Computed values

Formula, Space group, Theory, Result
Sr2LaScO5, P21/c, DFT (r2SCAN), unit cell volume 1115 Å³; number of formula units Z 8
Cd₂MgHg₂ZnS₆, "Cm, No. 8", DFT (r2SCAN), unit cell volume (Z = 2) 577.8 Å³; volume per atom 24.07 Å³
La3Ru4Fe4B6, Fmm2, DFT (PBEsol), unit cell volume (Z = 4) 867.0 Å³
Nb₃Mo₂Ru, "P4/mmm, No. 123", DFT (r2SCAN), unit cell volume 98.40 Å³; number of formula units Z 1
WAlSe4, Cmmm, optB88-vdW, unit cell volume 273.1 Å³; number of formula units Z 2; volume per atom 22.75 Å³
MgCo₂P₂, "Fmmm, No. 69", hybrid DFT (HSE06), unit cell volume (20 atoms) 245.5 Å³; volume per atom 12.28 Å³
Th₂ReC₃, "Immm, No. 71", DFT (r2SCAN), unit cell volume (12 atoms) 193.8 Å³
BaIrPb, "P4/nmm, No. 129", OFR2, unit cell volume 171.9 Å³; number of atoms in the cell 6
pyrite-type PdSe₂, -, DFT (PBEsol), unit cell volume 238.6 Å³; number of atoms in the cell 12
MgScInC, "P-6m2, No. 187", SevenNet-l3i5 (machine-learned potential), unit cell volume (8 atoms) 151.2 Å³; volume per atom 18.90 Å³
Ga₃AlP₄, "P3m1, No. 156", GFN1-xTB (tight binding), unit cell volume 177.8 Å³; number of atoms in the cell 8
LuYAl₂O₆, "Fm-3m, No. 225", rev-vdW-DF2, unit cell volume (Z = 4) 399.2 Å³; volume per atom 9.980 Å³
RuRhCo₂, "P3m1, No. 156", SevenNet-l3i5 (machine-learned potential), unit cell volume 50.99 Å³; number of atoms in the cell 4; volume per atom 12.75 Å³
Ti₂GaAl, "Cmmm, No. 65", DFT (PBE), unit cell volume 128.1 Å³; number of atoms in the cell 8
Ca2NbSnO6, I4/m, WC, unit cell volume (20 atoms) 260.0 Å³
Mg4Si3As6Te, R3, r2SCANh, "unit cell volume (hexagonal axes, Z = 3) 1026 Å³; volume per atom 24.42 Å³"
Pr2NiTiO6, P21/c, DFT (r2SCAN), unit cell volume (20 atoms) 239.6 Å³
YAu4Sn, P4/mmm, DFT (r2SCAN), unit cell volume 123.2 Å³; number of formula units Z 1; volume per atom 20.53 Å³
1T-SnSSe, -, PBE+D3(BJ), unit cell volume (3 atoms) 71.87 Å³
SnO, Iba2, optB86b-vdW, unit cell volume (Z = 8) 317.3 Å³
Sr2Pt3AgSi4, P-4m2, DFT (r2SCAN), unit cell volume (10 atoms) 187.0 Å³
Hf₂GaN, "P6₃/mmc, No. 194", DFT (r2SCAN), unit cell volume 123.0 Å³; number of atoms in the cell 8
TiMo₂Nb₃C₃, "R3, No. 146", r2SCAN+SOC, "unit cell volume (hexagonal axes, Z = 3) 359.8 Å³; volume per atom 13.32 Å³"
Ta2Be3Al, P63/mmc, DFT (r2SCAN), unit cell volume (12 atoms) 149.9 Å³
cubic perovskite BaSiO₃, "Pm-3m, No. 221", MACE-MPA-0 (machine-learned potential), unit cell volume 56.80 Å³; number of formula units Z 1
C₂₀H₁₄MnO₁₀, "P-1, No. 2", rVV10, unit cell volume 428.0 Å³; number of atoms in the cell 45
NaMgSb, P4/nmm, r2SCAN+rVV10, unit cell volume 162.0 Å³; number of atoms in the cell 6; volume per atom 27.01 Å³
NdB₆, "Pm-3m, No. 221", SevenNet-l3i5 (machine-learned potential), unit cell volume (7 atoms) 70.78 Å³
filled skutterudite BaRu₄Sb₁₂, -, DFT (r2SCAN), unit cell volume (34 atoms) 827.6 Å³; volume per atom 24.34 Å³
PdNiIn, P4/nmm, DFT (PBEsol), unit cell volume 93.83 Å³; number of formula units Z 2; volume per atom 15.64 Å³
Sc2MoO6, P321, PBE0, unit cell volume (Z = 3) 312.1 Å³; volume per atom 11.56 Å³
VMoN₂, "P-6m2, No. 187", DFT (r2SCAN), unit cell volume 37.22 Å³; number of atoms in the cell 4